{"formula": "K2 Li1 Sb2 Tl1", "sg": "Ibam", "xc": "r2SCAN+rVV10", "DOS(E_F) (with SOC) [per eV per atom]": 0.11}
{"formula": "rock salt yttrium monotelluride", "xc": "DFT (r2SCAN)", "middle principal plasma frequency normalised by the highest": 1, "flat-surface solar absorptance [%]": 41, "luminous transmittance in daylight (200 nm film) [%]": 1, "−ε′/ε″ (555 nm)": 0.26, "reflectivity at 555 nm [%]": 29, "polarization contrast in reflectance at 555 nm [points]": 0}
{"formula": "Cd2 In1 Pd1", "sg": "F-43m", "xc": "DFT (r2SCAN)", "net spin moment [μB/atom]": 0.00}
{"formula": "O8 Ru3 Sr2", "sg": "C2/m", "xc": "hybrid DFT (HSE06)", "calculated smallest direct gap [eV]": 1.94}
{"formula": "Cs2 F6 K1 Tb1", "sg": "I4/m", "xc": "DFT (r2SCAN)", "CBM effective mass [m₀]": 0.49}
{"formula": "Fe1 Nd4 O1 S6", "sg": "P6₃mc", "xc": "DFT (r2SCAN)", "electron mass parallel to the c-axis [m₀]": 1.7}
{"formula": "enargite (Cu₃AsS₄)", "case": "(100) surface plane, top layer Cu₂S₂, then CuAsS₂, from the bulk band edges", "xc": "DFT (r2SCAN)", "surface ionisation energy [eV]": 5.73}
{"formula": "Na3EuTi2Nb2O12", "sg": "P1", "case": "151Eu Mössbauer spectrum", "xc": "DFT (r2SCAN)", "Eu isomer shift relative to EuF₃ [mm/s]": 0.5}
{"formula": "Ag1 Pt1 W1", "sg": "P4/nmm", "case": "+2.4% biaxial strain in the (001) plane", "xc": "hybrid DFT (HSE06)", "remark": "without LO-TO splitting", "highest optical phonon frequency at Γ [cm⁻¹]": 218}
{"formula": "cubic potassium metaniobate", "xc": "evGW@r2SCAN", "calculated VBM–CBM gap [eV]": 3.15}
{"formula": "TlCrS2", "sg": "R3m", "xc": "DFT (r2SCAN)", "spin splitting between the valence band edges [eV]": 0.08, "E_CBM(opposite spin) − E_CBM [eV]": 0.25}
{"formula": "amorphous SiO2", "case": "Au on Si's site, mean over sites", "xc": "hybrid DFT (HSE06)", "remark": "this method failed its lab check; a learned potential made the glass; HSE06 spreads holes too much in silica; only 3 of 6 sites gave a value", "U_eff = E(q+1) + E(q−1) − 2E(q) at q = -1 [eV]": 3.73}